First-principles data

| Crystal | Space group | System | Functional | CBM depth below vacuum [eV] |
|---|---|---|---|---|
| magnesium cadmium telluride (MgCd₂Te₃) | Cmc2₁ | (110) surface, 13.5 Å film | r2SCAN | 3.57 |
| silver magnesium aluminum fluoride (AgMgAlF₆) | P3̄1c | (101̄0) surface, terminated by a half-occupied layer of Ag over 2 F, from the bulk band edges | r2SCAN | 2.38 |
| Hg2CdSeS2 | Cmc21 | (110) surface, ending in HgCdSeS over HgCdSeS, from the bulk band edges | r2SCAN+rVV10 | 5.50 |
| calcium manganese iron oxide (Ca₃MnFe₂O₈) | P2₁ | (100) surface, terminated by a half-occupied layer of O over O, from the bulk band edges | HSE06 | 3.71 |
| strontium magnesium oxide (SrMg₂O₃) | Immm | (001) surface, terminated by SrO over Mg, from the bulk band edges | r2SCAN | -0.03 |
| Cd₄Se₂Te₃Zn(112̄0) surface | R3m | 8.8 Å film | PBEsol | 4.04 |
| Sr2CoTaO6 | Fm-3m | (111) surface, ending in half a plane of Co over SrO3, from the bulk band edges | r2SCAN+U | 2.58 |
| silver magnesium gallium fluoride (Ag₂MgGaF₇) | Imma | (013) surface, terminated by 2 F over F and Ag₃Ga, from the bulk band edges | r2SCAN | 4.38 |